Si5O9Br2 in R3m; r²SCAN; volume of the unit cell (hexagonal axes, Z = 3): 1047 Å³